| formula | symmetry | method | result |
|---|---|---|---|
| WMo3Te4Se4 | P3m1 | r2SCAN+rVV10 | unit cell volume 276.5 Å³; number of atoms in the cell 12; volume per atom 23.04 Å³ |
| GaGeO6Sb | #102 | HSE | volume of the unit cell (Z = 2) 183.6 Å³; volume per atom 10.20 Å³ |
| As2CaCu2Sr | #164 | r²SCAN | volume of the conventional unit cell 126.5 Å³; number of formula units Z 1; volume per atom 21.08 Å³ |
| Cd3Hg2S4Te | #44 | PET-MAD-S 1.6 (machine-learned potential) | unit cell volume 548.2 Å³; number of atoms in the cell 20; volume per atom 27.41 Å³ |